Crystal & Symmetry & Method & Remark & Result \\
\hline
SnCdTl$_{2}$Se$_{4}$ & I$\bar{4}$2m, no. 121 & r2SCANh & - & unit cell volume (16 atoms) 461.0 Å³ \\
orthorhombic perovskite FeNaF$_{3}$ & - & r2SCAN+rVV10 & - & unit cell volume (20 atoms) 236.8 Å³ \\
HfSiC$_{2}$ & P6$_{3}$mc, no. 186 & PET-OMAD-S (machine-learned potential) & - & unit cell volume (16 atoms) 208.8 Å³ \\
BiSn & Pm$\bar{3}$m, no. 221 & r²SCAN & - & unit cell volume (2 atoms) 58.27 Å³ \\
Cu$_{3}$K$_{5}$O$_{4}$ & P2$_{1}$, no. 4 & r2SCAN+U & - & unit cell volume (Z = 2) 507.4 Å³; volume per atom 21.14 Å³ \\
PtC4O2N2H10Cl2 & P-1 & r2SCAN+rVV10 & - & unit cell volume (Z = 1) 217.1 Å³ \\
CsC & P-62m & r2SCAN+D4 & - & unit cell volume (12 atoms) 378.8 Å³; volume per atom 31.57 Å³ \\
Ni$_{12}$LaB$_{6}$ & Cmc2$_{1}$, no. 36 & r2SCAN+D3 & - & unit cell volume (Z = 4) 760.8 Å³ \\
Mn5Si3-type Zr$_{5}$Si$_{3}$ & - & r2SCAN+D4 & - & unit cell volume 306.9 Å³; number of atoms in the cell 16 \\
TiCd$_{6}$O$_{8}$ & Fm$\bar{3}$m, no. 225 & PBEsol+U & - & unit cell volume (60 atoms) 797.2 Å³; volume per atom 13.29 Å³ \\
Al$_{2}$Y & Fd$\bar{3}$m, no. 227 & GGA-PBE & - & unit cell volume (Z = 8) 488.2 Å³ \\
W$_{4}$Gd$_{2}$O$_{15}$ & P2$_{1}$/c, no. 14 & r²SCAN & - & unit cell volume (42 atoms) 686.3 Å³ \\
CsCu2Cl3 & Cmcm & r2SCAN+rVV10 & - & unit cell volume (24 atoms) 587.0 Å³; volume per atom 24.46 Å³ \\
ordered Hf$_{0.5}$Zr$_{0.5}$N & P3m1, no. 156 & PET-OMat-S (machine-learned potential) & - & unit cell volume 191.0 Å³; number of atoms in the cell 16; volume per atom 11.94 Å³ \\
Rh$_{3}$AgCa$_{2}$O$_{8}$ & R3m, no. 160 & r²SCAN & - & unit cell volume (hexagonal axes) 541.8 Å³; number of formula units Z 3; volume per atom 12.90 Å³ \\
Ir$_{3}$O$_{4}$ & Fd$\bar{3}$m, no. 227 & PET-OMat-S (machine-learned potential) & - & unit cell volume 687.2 Å³; number of atoms in the cell 56 \\
Tl$_{5}$PS$_{4}$F$_{2}$ & Amm2, no. 38 & r2SCAN+rVV10 & - & unit cell volume (Z = 2) 599.5 Å³ \\
YKSeTe & R3m, no. 160 & PET-MAD-S 1.6 (machine-learned potential) & - & unit cell volume (hexagonal axes, 12 atoms) 387.2 Å³ \\
Sr$_{5}$Ba$_{2}$B$_{4}$S$_{13}$ & C2/c, no. 15 & r²SCAN & - & unit cell volume (96 atoms) 2297 Å³ \\
MgHg2Se2Te & Imm2 & r²SCAN & - & unit cell volume 366.6 Å³; number of formula units Z 2; volume per atom 30.55 Å³ \\
Co$_{4}$Mn$_{3}$Ge & I4/mmm, no. 139 & r²SCAN & - & unit cell volume 183.8 Å³; number of atoms in the cell 16 \\
ZrTaSi2 & Pmm2 & PET-MAD-S 1.6 (machine-learned potential) & doubtful: it relaxed to a cell whose proportions differ from the given one's by over 8% & unit cell volume 68.79 Å³; number of atoms in the cell 4 \\
WMoO6 & Pmc21 & rVV10 & - & unit cell volume 205.9 Å³; number of atoms in the cell 16; volume per atom 12.87 Å³ \\
Zr$_{2}$HfB$_{2}$ & C2/m, no. 12 & vdW-DF3-opt1 & - & unit cell volume 165.9 Å³; number of formula units Z 2 \\